Computed values

Task: estimate the r²SCAN result for Dy1 Zn5 (#191).
Answer: CIELAB lightness L* 79, a* -1, CIELAB b* 1 and metric chroma C*ab 1

Task: estimate the r²SCAN result for Al2 Hf2 Pt1 (#127).
Answer: CIELAB lightness L* 76, a* 1, CIELAB b* -1 and metric chroma C*ab 1

Q: What does r²SCAN give for Ca3ZrPd4 (P4/mmm)?
A: The CIELAB lightness L* is 81, the a* is 3, the CIELAB b* is 13 and the metric chroma C*ab is 14.

Q: What does r²SCAN give for Co2 Hf1 Zr2 (#127)?
A: The CIELAB lightness L* is 81, the a* is 0.00, the CIELAB b* is 1 and the metric chroma C*ab is 1.